DFT results

## FeB (Cmcm)
PBE results
unit cell volume: 64.01 Å³
number of atoms in the cell: 8

## intermetallic HfGaAl2 (P4/mmm)
LDA results
unit cell volume (Z = 1): 64.37 Å³

## AlBN2 (P-3m1)
PBE+D4 results
unit cell volume (Z = 2): 95.44 Å³

## BAl2P2As (Imm2)
PBEsol results
volume of the conventional unit cell: 215.7 Å³
number of formula units Z: 2
volume per atom: 17.98 Å³

## HgICl (Pmm2)
r²SCAN+D4 results
volume of the unit cell (3 atoms): 104.5 Å³

## antiperovskite Co3MgC
LDA results
unit cell volume: 50.62 Å³
number of formula units Z: 1

## CrSO4 (C2/c)
mBEEF results
conventional cell volume: 339.1 Å³
number of atoms in the cell: 24

## rhombohedral bismuth(III) selenide
PET-OMat-S+D3(BJ) (machine-learned potential) results
volume of the conventional unit cell (hexagonal axes): 425.2 Å³
number of formula units Z: 3

## intermetallic HfNi12Zn3 (Im-3m)
r2SCAN results
cell volume: 365.4 Å³
number of atoms in the cell: 32

## Hg2Mg5S6Te (R3m)
PET-OMat-S (machine-learned potential) results
volume of the conventional unit cell (hexagonal axes): 1076 Å³
number of atoms in the cell: 42
volume per atom: 25.63 Å³

## SrNdCrO4 (I4mm)
PBEsol results
volume of the unit cell: 176.7 Å³
number of atoms in the cell: 14

## LiAlTe2 (I-42d)
r²SCAN+rVV10 results
volume of the unit cell (16 atoms): 474.6 Å³

## yttrium zirconium germanide (YZrGe) (P4/nmm)
MACE-MPA-0 (machine-learned potential) results
cell volume (Z = 2): 139.0 Å³

## ZrNb6C2N5 (Imm2)
PBEsol results
unit-cell volume: 304.2 Å³
number of formula units Z: 2

## cadmium magnesium zinc oxide (Cd3MgZn2O6) (P31m)
WC results
cell volume (12 atoms): 167.2 Å³

## Ir2Ni2SiGe3 (Pm)
PBE results
cell volume: 116.9 Å³
number of formula units Z: 1

## XeF2 (I4/mmm)
LDA results
unit-cell volume: 109.9 Å³
number of formula units Z: 2

## hexagonal sodium phosphide (P63/mmc)
SevenNet-0 (machine-learned potential) results
cell volume V: 191.4 Å³
number of atoms in the cell: 8

## intermetallic Sr4Ir2Cd3In (Cm)
MACE-MPA-0 (machine-learned potential) results
unit cell volume: 583.1 Å³
number of formula units Z: 2

## niobium molybdenum telluride (NbMoTe4) (P-3m1)
rev-vdW-DF2 results
unit cell volume: 311.1 Å³
number of formula units Z: 2

## intermetallic Nb2VMn3Al6 (Imm2)
MACE-MPA-0 (machine-learned potential) results
conventional cell volume: 330.3 Å³
number of atoms in the cell: 24

## platinum germanide (Pt2Ge) (I4/mmm)
r2SCAN results
unit cell volume: 99.66 Å³
number of atoms in the cell: 6

## double perovskite NiMnSc2O6
r²SCAN+U results
unit-cell volume (Z = 2): 197.2 Å³

## rubidium copper sulfide (RbCu4S3) (P4/mmm)
PBE results
cell volume V: 149.2 Å³
number of formula units Z: 1

## Hf3Mo9N16 (P2/m)
r2SCAN results
cell volume V (56 atoms): 624.4 Å³

## KAgH2O2 (Pma2)
PBEsol results
unit-cell volume: 142.9 Å³
number of formula units Z: 2

## tin vanadium oxide (SnV2O5) (P63/mmc)
r²SCAN+U+rVV10 results
volume of the conventional unit cell (Z = 2): 177.9 Å³

## intermetallic NiRh2Al3 (P-3m1)
r2SCAN results
conventional cell volume (6 atoms): 77.00 Å³

## sodium strontium oxide (Na2SrO2) (P-3m1)
r²SCAN+D3(BJ)-ATM results
unit cell volume (Z = 1): 74.25 Å³

## titanium niobium oxide (TiNbO4) (Cmmm)
MACE-MPA-0 (machine-learned potential) results
unit cell volume (Z = 2): 138.3 Å³

## Ca6Se3S2 (C2/m)
MS0 results
volume of the unit cell: 600.4 Å³
number of formula units Z: 2
volume per atom: 27.29 Å³

## intermetallic WRuPtNi (I-4m2)
LDA results
volume of the unit cell: 106.6 Å³
number of atoms in the cell: 8